Simulation summary

1. PdIn6Ga2O8 [Fm-3m], electrons: HSE06 + spin-orbit coupling thermoelectric power (TEP) at 300 K with doping of 1e+18 per cubic centimetre -291 uV/K, thermoelectric power (TEP) at 300 K with doping of 1e+19 per cubic centimetre -119 uV/K, thermoelectric power (TEP) at 300 K with doping of 1e+20 per cubic centimetre -32 uV/K